Calculations on B7N3As2Sb2 [R3m] with DFT (r2SCAN) yield a volume of the unit cell (hexagonal axes, Z = 3) of 492.0 Å³ and a volume per atom of 11.72 Å³.
With DFT (PBEsol), we obtain for Ag2Au intermetallic [C2/c, No. 15] a unit-cell volume (Z = 4) of 200.9 Å³.
With rigid-ion Morse (force field), we obtain for zirconium titanium oxide (ZrTiO4) [Pmn21, No. 31] a volume of the unit cell of 231.5 Å³, a number of atoms in the cell of 12 and a volume per atom of 19.30 Å³.
With DFT (LDA), we obtain for face-centered cubic Cu a unit cell volume of 43.87 Å³ and a number of atoms in the cell of 4.
Calculations on Ti3Mo intermetallic [Immm, No. 71] with EAM (force field) yield a conventional cell volume of 136.9 Å³ and a number of atoms in the cell of 8.
With DFT (r2SCAN), we obtain for terbium gold germanide (TbAuGe) [P63mc, No. 186] a unit cell volume of 125.7 Å³ and a number of formula units Z of 2.
Calculations on cubic perovskite PbTiO3 with DFT (PBEsol) yield a unit cell volume (Z = 1) of 60.30 Å³.
With MS-PBEl, we obtain for MgYAu2Cd2 intermetallic [P-3m1, No. 164] a cell volume V of 127.0 Å³ and a number of atoms in the cell of 6.
Calculations on barium gallium nitride (Ba3GaN3) [P63/m, No. 176] with DFT (PBEsol) yield a conventional cell volume of 311.9 Å³ and a number of formula units Z of 2.
With r2SCAN+rVV10, we obtain for Hf3Ni4Ge2Si2 [Immm, No. 71] a unit cell volume (Z = 2) of 310.3 Å³ and a volume per atom of 14.10 Å³.
With r2SCAN+D3(BJ)-ATM, we obtain for V2Mo3 intermetallic [R-3m, No. 166] a unit cell volume (hexagonal axes) of 217.6 Å³ and a number of atoms in the cell of 15.
Calculations on La2ScSbTe6 [Cm, No. 8] with MACE-MPA-0+D3(BJ) (machine-learned potential) yield a unit cell volume of 690.4 Å³, a number of formula units Z of 2 and a volume per atom of 34.52 Å³.
Calculations on copper scandium zirconium nitride (CuSc7Zr8N16) [P-3m1, No. 164] with DFT (r2SCAN) yield a volume of the conventional unit cell of 382.7 Å³ and a number of atoms in the cell of 32.
Calculations on Ba2(O2)F2 [C2/m, No. 12] with DFT (r2SCAN) yield a cell volume V (Z = 2) of 216.2 Å³.
Calculations on Ni5Cu2Sn intermetallic [I4/mmm, No. 139] with hybrid DFT (HSE06) yield a unit-cell volume of 189.1 Å³ and a number of formula units Z of 2.
With hybrid DFT (HSE06), we obtain for zinc cadmium telluride (ZnCd2Te3) [Cmc21, No. 36] a unit cell volume (24 atoms) of 793.8 Å³ and a volume per atom of 33.07 Å³.
Calculations on RuPt5Pd4 intermetallic [P4/mmm, No. 123] with DFT (r2SCAN) yield a conventional cell volume (10 atoms) of 149.2 Å³ and a volume per atom of 14.92 Å³.
With DFT (PBE), we obtain for copper oxide (Cu3O4) [Fd-3m, No. 227] a cell volume V of 579.8 Å³ and a number of atoms in the cell of 56.
Calculations on KBa12Ir4 intermetallic [Im-3, No. 204] with r2SCAN+rVV10 yield a conventional cell volume (34 atoms) of 1606 Å³.
With DFT (PBEsol), we obtain for lead tungsten oxide (PbWO5) [Pm, No. 6] a cell volume V of 97.16 Å³ and a number of formula units Z of 1.
With r2SCAN+D4, we obtain for AsClF6 [P1] a unit cell volume of 131.3 Å³ and a number of formula units Z of 1.
With hybrid DFT (HSE06), we obtain for Zn2TiON2 [Cmc21, No. 36] a volume of the unit cell (Z = 12) of 877.7 Å³.
With DFT (PBEsol), we obtain for Ca2Sn3 [Immm] a cell volume V of 286.7 Å³ and a number of atoms in the cell of 10.
With DFT (r2SCAN), we obtain for ZnCd3As4O14 [C2, No. 5] a unit cell volume of 580.7 Å³, a number of formula units Z of 2 and a volume per atom of 13.20 Å³.